formula, symmetry, functional, calculated bandgap [eV]
Pd₂ScZn₂, C2/m, GGA-PBEsol, 0.00
BaSi2O5, Pnma, HSE, 6.58
ZrTa2W8, C2/m, SOGGA11, 0.00
AgF₆Pt, C2/c, r²SCAN, 0.20